Simulation summary

Q: What does GGA-PBEsol give for Ba2RuFeO6 (Fm-3m, cubic) (remark: doubtful)?
A: The mean atomic volume is 12.6 A^3/atom.